Simulation summary

At the r2SCAN meta-GGA level, Li3Ta8Ir8Al3Sn5 (space group #25) shows a cell volume (Z = 1) of 469.8 Å³.
At the r²SCAN+U+rVV10 level, CsCr2Cl6 (space group #162) shows a unit cell volume of 266.9 Å³ and a number of formula units Z of 1.
At the r2SCAN meta-GGA level, Y8CoCu3S4 (space group #8) shows a unit cell volume of 681.4 Å³ and a number of atoms in the cell of 32.
According to PET-MAD-S 1.6 (machine-learned potential), La2Cl3Br3 (space group #174) has a volume of the conventional unit cell of 232.1 Å³ and a number of formula units Z of 1.
According to DFT (PBEsol), post-perovskite MgGeO3 (space group #63) has a unit-cell volume of 183.9 Å³ and a number of atoms in the cell of 20.
At the vdW-DF2 level, SiGeS2Se2 (space group #164) shows a unit-cell volume of 139.9 Å³ and a number of formula units Z of 1.
At the r2SCAN meta-GGA level, W4GeC2As (space group #187) shows a cell volume V (8 atoms) of 107.4 Å³.
According to r2SCAN meta-GGA, CoNiZnGe (space group #216) has a unit cell volume of 189.4 Å³ and a number of atoms in the cell of 16.
According to DFT (PBEsol), Ru2NiAgAl6 (space group Amm2) has a unit cell volume of 275.5 Å³ and a number of atoms in the cell of 20.
At the r²SCAN+rVV10 level, NaTl2SrBr5 (space group #36) shows a cell volume V (36 atoms) of 1189 Å³ and a volume per atom of 33.03 Å³.
At the r²SCAN+D4 level, La2AsI2 (space group #164) shows a unit cell volume of 184.8 Å³ and a number of formula units Z of 1.
According to PET-MAD-S 1.6 (machine-learned potential), In3AsSb2 (space group #44) has a volume of the conventional unit cell of 391.6 Å³ and a number of atoms in the cell of 12.
At the r2SCAN meta-GGA level, KInS2 (space group #160) shows a volume of the conventional unit cell (hexagonal axes) of 288.8 Å³, a number of atoms in the cell of 12 and a volume per atom of 24.07 Å³.
According to DFT (PBEsol), Lu2Rh2Pb (space group Cmmm) has a conventional cell volume of 210.5 Å³ and a number of atoms in the cell of 10.
According to HSE06 hybrid DFT, hexagonal Pd2Si has a unit cell volume (9 atoms) of 125.8 Å³ and a volume per atom of 13.98 Å³.
At the rev-vdW-DF2 level, Ga2SbCl (space group #187) shows a unit cell volume (Z = 2) of 227.3 Å³ and a volume per atom of 28.42 Å³.
According to r²SCAN+rVV10, scheelite-type KTcO4 (space group I41/a) has a cell volume V of 389.0 Å³, a number of formula units Z of 4 and a volume per atom of 16.21 Å³.
At the r2SCAN meta-GGA level, ordered Sn0.25Ge0.75O2 (space group #71) shows a volume of the conventional unit cell (24 atoms) of 240.2 Å³ and a volume per atom of 10.01 Å³.
At the r2SCAN meta-GGA level, PdGe2 (space group #225) shows a conventional cell volume (12 atoms) of 217.3 Å³.
At the r²SCAN+rVV10 level, Mg4Sc5In3S16 (space group P1) shows a unit cell volume (28 atoms) of 604.2 Å³ and a volume per atom of 21.58 Å³.
At the r2SCAN meta-GGA level, La5AgS8 (space group #82) shows a unit-cell volume of 666.1 Å³ and a number of formula units Z of 2.
According to r2SCAN meta-GGA, Ti4Ru5Al (space group #123) has a unit-cell volume (10 atoms) of 142.4 Å³.
At the r2SCAN meta-GGA level, Cu6Sn (space group P-3) shows a cell volume V of 1020 Å³, a number of formula units Z of 10 and a volume per atom of 14.57 Å³.
According to r2SCAN meta-GGA, NaSrGeRuO6 (space group #129) has a unit cell volume of 222.8 Å³, a number of formula units Z of 2 and a volume per atom of 11.14 Å³.